Within DFT (PBEsol), MgScPt4Ga2 (Amm2, #38) is found to have a mean atomic volume of 16 Å³/atom.

Within MACE-MPA-0 (machine-learned potential), Fe3Co3Pd4 (P3m1, #156) is found to have a mean atomic volume of 13 Å³/atom.